Simulation summary

VO2F (Pmmn, No. 59)
functional: the Bethe-Salpeter equation (on r2SCAN's bands)
S1 exciton binding energy (BSE): 1.136 eV
energy separation from S1 to the first bright excitonic state: 237 meV
energy spacing from the lowest singlet exciton (S1) to the first nondark one: 1 meV
first bright exciton's total oscillator strength: 3.67 per nm³
oscillator strength of the first bright exciton along its strongest polarization direction: 11.0 per nm³
energy of the lowest singlet exciton relative to the lowest triplet: 84.2 meV